Computed values

rhombohedral Ag15 Ba2 Sn2 in R-3m by r²SCAN -> resistivity–mean free path product along the worst axis 23.5 ×10⁻¹⁶ Ω m²
HoNiGe2 in Cmcm by r²SCAN -> resistivity–mean free path product along the worst axis 23.5 ×10⁻¹⁶ Ω m²
orthorhombic Ba1 Ni2 P3 in Cmcm by r²SCAN -> resistivity–mean free path product along the worst axis 100 ×10⁻¹⁶ Ω m²
tetragonal Ag1 Ba1 Co1 P1 in P4/nmm by r²SCAN -> resistivity–mean free path product along the worst axis 124 ×10⁻¹⁶ Ω m²